Computed values

Compound  Symmetry  Method  Result
tetragonal Si3Ge(210) [diamond structure (310)] grown on trigonal Ba3MgNb2O9(01-11)  -  r2SCAN+rVV10 with HSE06 band edges  valence band discontinuity ΔEv (positive if higher in Si3Ge) 3.27 eV; conduction band discontinuity ΔEc (positive if higher in Si3Ge) -0.165 eV
BaY3InSi2  Pm  r2SCAN meta-GGA  enthalpy of formation -0.71 eV per atom